DFT results

r2SCAN+rVV10 run on Ta3WSeS7 in R3m finished: energy above hull = 13 meV/atom, cohesive energy = 5.90 eV/atom, states at Fermi level = 0.47 per eV per atom, unenhanced Sommerfeld coefficient = 13.4 mJ/(mol K²), density = 7.31 g/cm³, formation energy with spin-orbit coupling = -1.084 eV/atom
r²SCAN run on Ta5CrRu4 in P4/mmm finished: energy above hull = 44 meV/atom, cohesive energy = 7.17 eV/atom, states at Fermi level = 0.42 per eV per atom, unenhanced Sommerfeld coefficient = 9.9 mJ/(mol K²), density = 14.54 g/cm³, formation energy with spin-orbit coupling = -0.338 eV/atom
r²SCAN run on Hf2ZrNiPt2Al3 in Amm2 finished: energy above hull = 3 meV/atom, cohesive energy = 6.00 eV/atom, states at Fermi level = 0.21 per eV per atom, unenhanced Sommerfeld coefficient = 4.50 mJ/(mol K²), density = 10.69 g/cm³, formation energy with spin-orbit coupling = -0.978 eV/atom
r2SCAN, quasi-harmonic to first order, at constant pressure, with the electrons' part, if any run on Th2Zn17-type Sm2Fe15Al2 in R-3m finished: heat capacity at constant pressure at 300 K by r2SCAN = 456 J/(mol K)